Formula  Symmetry  Case  Method  Remark  Result
CaGaO(BO3)  Ccc2, no. 37  holes in the valence band  HSE06 + spin-orbit coupling  The holes are so heavy that they may hop rather than move in bands, which the calculation assumes  Seebeck coefficient at 600 K (doping 1e+18 per cm³) 871 μV/K; Seebeck coefficient at 600 K (doping 1e+19 per cm³) 672 μV/K; Seebeck coefficient at 600 K (doping 1e+20 per cm³) 474 μV/K; Seebeck coefficient at 600 K (doping 1e+21 per cm³) 274 μV/K
CuTaO3  C2/m, no. 12  holes in the valence band  HSE06 + spin-orbit coupling  The holes are so heavy that they may hop rather than move in bands, which the calculation assumes  Seebeck coefficient at 600 K (doping 1e+18 per cm³) 810 μV/K; Seebeck coefficient at 600 K (doping 1e+19 per cm³) 612 μV/K; Seebeck coefficient at 600 K (doping 1e+20 per cm³) 413 μV/K; Seebeck coefficient at 600 K (doping 1e+21 per cm³) 213 μV/K
SrGeO4H2  I-42d, no. 122  conduction electrons  HSE06 + spin-orbit coupling  -  Seebeck coefficient at 600 K (doping 1e+18 per cm³) -473 μV/K; Seebeck coefficient at 600 K (doping 1e+19 per cm³) -278 μV/K; Seebeck coefficient at 600 K (doping 1e+20 per cm³) -110 μV/K
cesium carbonate  Pnma, no. 62  conduction electrons  r2SCAN + spin-orbit coupling  -  Seebeck coefficient at 600 K (doping 1e+18 per cm³) -514 μV/K; Seebeck coefficient at 600 K (doping 1e+19 per cm³) -318 μV/K; Seebeck coefficient at 600 K (doping 1e+20 per cm³) -140 μV/K
AgSc(SeO4)2  C2/m, no. 12  holes in the valence band  r2SCAN + spin-orbit coupling  The holes are so heavy that they may hop rather than move in bands, which the calculation assumes  Seebeck coefficient at 600 K (doping 1e+18 per cm³) 782 μV/K; Seebeck coefficient at 600 K (doping 1e+19 per cm³) 583 μV/K; Seebeck coefficient at 600 K (doping 1e+20 per cm³) 385 μV/K; Seebeck coefficient at 600 K (doping 1e+21 per cm³) 185 μV/K
tribarium tungstate  P-1, no. 2  holes in the valence band  HSE06 + spin-orbit coupling  -  Seebeck coefficient at 600 K (doping 1e+18 per cm³) 766 μV/K; Seebeck coefficient at 600 K (doping 1e+19 per cm³) 567 μV/K; Seebeck coefficient at 600 K (doping 1e+20 per cm³) 369 μV/K; Seebeck coefficient at 600 K (doping 1e+21 per cm³) 169 μV/K
La6UO12  R-3, no. 148  conduction electrons  HSE06 + spin-orbit coupling  The electrons are so heavy that they may hop rather than move in bands, which the calculation assumes  Seebeck coefficient at 600 K (doping 1e+18 per cm³) -749 μV/K; Seebeck coefficient at 600 K (doping 1e+19 per cm³) -551 μV/K; Seebeck coefficient at 600 K (doping 1e+20 per cm³) -351 μV/K; Seebeck coefficient at 600 K (doping 1e+21 per cm³) -139 μV/K
NASICON-type magnesium titanium phosphate  -  holes in the valence band  HSE06 + spin-orbit coupling  -  Seebeck coefficient at 600 K (doping 1e+18 per cm³) 682 μV/K; Seebeck coefficient at 600 K (doping 1e+19 per cm³) 484 μV/K; Seebeck coefficient at 600 K (doping 1e+20 per cm³) 286 μV/K; Seebeck coefficient at 600 K (doping 1e+21 per cm³) 94 μV/K
ZnScGaO4  R3m, no. 160  conduction electrons  r2SCAN + spin-orbit coupling  -  Seebeck coefficient at 600 K (doping 1e+18 per cm³) -455 μV/K; Seebeck coefficient at 600 K (doping 1e+19 per cm³) -261 μV/K; Seebeck coefficient at 600 K (doping 1e+20 per cm³) -99 μV/K
Ba3Te2S  P-3m1, no. 164  conduction electrons  HSE06 + spin-orbit coupling  -  Seebeck coefficient at 600 K (doping 1e+18 per cm³) -581 μV/K; Seebeck coefficient at 600 K (doping 1e+19 per cm³) -384 μV/K; Seebeck coefficient at 600 K (doping 1e+20 per cm³) -195 μV/K; Seebeck coefficient at 600 K (doping 1e+21 per cm³) -56 μV/K
BaSnSi2O6  Cmcm, no. 63  holes in the valence band  HSE06 + spin-orbit coupling  The holes are so heavy that they may hop rather than move in bands, which the calculation assumes  Seebeck coefficient at 600 K (doping 1e+18 per cm³) 793 μV/K; Seebeck coefficient at 600 K (doping 1e+19 per cm³) 595 μV/K; Seebeck coefficient at 600 K (doping 1e+20 per cm³) 396 μV/K; Seebeck coefficient at 600 K (doping 1e+21 per cm³) 198 μV/K
SrYCuTe2Se  Cmcm  electrons  HSE06 + spin-orbit coupling  -  Seebeck coefficient at 600 K (doping 1e+18 per cm³) -493 μV/K; Seebeck coefficient at 600 K (doping 1e+19 per cm³) -298 μV/K; Seebeck coefficient at 600 K (doping 1e+20 per cm³) -124 μV/K
CaV2O6  C2/m  electrons  HSE06 + spin-orbit coupling  -  Seebeck coefficient at 600 K (doping 1e+18 per cm³) -835 μV/K; Seebeck coefficient at 600 K (doping 1e+19 per cm³) -637 μV/K; Seebeck coefficient at 600 K (doping 1e+20 per cm³) -439 μV/K; Seebeck coefficient at 600 K (doping 1e+21 per cm³) -243 μV/K
CsAl(NH2)4  P4/n  holes  HSE06 + spin-orbit coupling  The holes are so heavy that they may hop rather than move in bands, which the calculation assumes  Seebeck coefficient at 600 K (doping 1e+18 per cm³) 809 μV/K; Seebeck coefficient at 600 K (doping 1e+19 per cm³) 610 μV/K; Seebeck coefficient at 600 K (doping 1e+20 per cm³) 412 μV/K; Seebeck coefficient at 600 K (doping 1e+21 per cm³) 209 μV/K
Ca2AsPO7  Cm  electrons  r2SCAN + spin-orbit coupling  -  Seebeck coefficient at 600 K (doping 1e+18 per cm³) -514 μV/K; Seebeck coefficient at 600 K (doping 1e+19 per cm³) -318 μV/K; Seebeck coefficient at 600 K (doping 1e+20 per cm³) -140 μV/K; Seebeck coefficient at 600 K (doping 1e+21 per cm³) -36 μV/K
AsPO4  Pnma, no. 62  conduction electrons  HSE06 + spin-orbit coupling  -  Seebeck coefficient at 600 K (doping 1e+18 per cm³) -720 μV/K; Seebeck coefficient at 600 K (doping 1e+19 per cm³) -522 μV/K; Seebeck coefficient at 600 K (doping 1e+20 per cm³) -325 μV/K; Seebeck coefficient at 600 K (doping 1e+21 per cm³) -137 μV/K
BeAs2  P21/c, no. 14  conduction electrons  r2SCAN + spin-orbit coupling  The undoped crystal's own electrons and holes change the coefficient by 10 μV/K or more up to 10¹⁸ per cm³ at 900 K, and the second set's often at heavier doping and lower temperature too. Those values hang on the gap, and on giving electrons and holes the same relaxation time. r2SCAN usually makes a gap too narrow. HSE06 gives these bands a gap of 1.40 eV  Seebeck coefficient at 600 K (doping 1e+18 per cm³) -636 μV/K; Seebeck coefficient at 600 K (doping 1e+19 per cm³) -438 μV/K; Seebeck coefficient at 600 K (doping 1e+20 per cm³) -243 μV/K; Seebeck coefficient at 600 K (doping 1e+21 per cm³) -69 μV/K
Al17O21N3  P1, no. 1  holes in the valence band  r2SCAN + spin-orbit coupling  The holes are so heavy that they may hop rather than move in bands, which the calculation assumes  Seebeck coefficient at 600 K (doping 1e+18 per cm³) 779 μV/K; Seebeck coefficient at 600 K (doping 1e+19 per cm³) 580 μV/K; Seebeck coefficient at 600 K (doping 1e+20 per cm³) 382 μV/K; Seebeck coefficient at 600 K (doping 1e+21 per cm³) 181 μV/K
SrMgZnF6  P-31c, no. 163  holes in the valence band  HSE06 + spin-orbit coupling  The holes are so heavy that they may hop rather than move in bands, which the calculation assumes  Seebeck coefficient at 600 K (doping 1e+18 per cm³) 879 μV/K; Seebeck coefficient at 600 K (doping 1e+19 per cm³) 681 μV/K; Seebeck coefficient at 600 K (doping 1e+20 per cm³) 482 μV/K; Seebeck coefficient at 600 K (doping 1e+21 per cm³) 284 μV/K
Ba2MgP2  Cmc21, no. 36  holes in the valence band  r2SCAN + spin-orbit coupling  -  Seebeck coefficient at 600 K (doping 1e+18 per cm³) 599 μV/K; Seebeck coefficient at 600 K (doping 1e+19 per cm³) 403 μV/K; Seebeck coefficient at 600 K (doping 1e+20 per cm³) 223 μV/K; Seebeck coefficient at 600 K (doping 1e+21 per cm³) 99 μV/K
MgCdTe2  Cm  electrons  r2SCAN + spin-orbit coupling  -  Seebeck coefficient at 600 K (doping 1e+18 per cm³) -351 μV/K; Seebeck coefficient at 600 K (doping 1e+19 per cm³) -168 μV/K; Seebeck coefficient at 600 K (doping 1e+20 per cm³) -56 μV/K
Li3VO4·6H2O  R3, no. 146  conduction electrons  HSE06 + spin-orbit coupling  The electrons are so heavy that they may hop rather than move in bands, which the calculation assumes  Seebeck coefficient at 600 K (doping 1e+18 per cm³) -822 μV/K; Seebeck coefficient at 600 K (doping 1e+19 per cm³) -624 μV/K; Seebeck coefficient at 600 K (doping 1e+20 per cm³) -425 μV/K; Seebeck coefficient at 600 K (doping 1e+21 per cm³) -223 μV/K
Cs2TlBiF6  Fm-3m, no. 225  conduction electrons  r2SCAN + spin-orbit coupling  -  Seebeck coefficient at 600 K (doping 1e+18 per cm³) -484 μV/K; Seebeck coefficient at 600 K (doping 1e+19 per cm³) -289 μV/K; Seebeck coefficient at 600 K (doping 1e+20 per cm³) -120 μV/K
L-Mg2NF  -  conduction electrons  HSE06 + spin-orbit coupling  -  Seebeck coefficient at 600 K (doping 1e+18 per cm³) -433 μV/K; Seebeck coefficient at 600 K (doping 1e+19 per cm³) -240 μV/K; Seebeck coefficient at 600 K (doping 1e+20 per cm³) -85 μV/K